Computed values

rocksalt NaBr
functional: r²SCAN
unit cell volume: 208.7 Å³
number of atoms in the cell: 8

tetragonal MgHf₃Pt₂ in P4/mmm
functional: r²SCAN
cell volume: 112.3 Å³
number of atoms in the cell: 6
volume per atom: 18.71 Å³

tetragonal NaLiWO₄ in I4̄
functional: HSE06
unit cell volume (Z = 2): 230.2 Å³
volume per atom: 16.44 Å³

cubic NiAgAl₂ in Fm3̄m
functional: PBEsol
volume of the unit cell: 219.8 Å³
number of atoms in the cell: 16